| Formula | Space group | Theory | Result |
|---|---|---|---|
| YBr₄O(ClO₂) | P1̄ | r²SCAN | electronic part of the relative permittivity (εel) 4.04 |
| NaBiSn₂Te₄ | R3̄m | r²SCAN | electronic part of the relative permittivity (εel) 21.99 |
| Mg₃H₄F₂ | C2/m | HSE | electronic part of the relative permittivity (εel) 2.16; min ω_opt(Γ) 65 cm-1; highest zone-centre vibrational frequency including the LO shift 1252 cm-1 |
| TaO₂(ClO₂) | P2₁ | r²SCAN | electronic part of the relative permittivity (εel) 4.26 |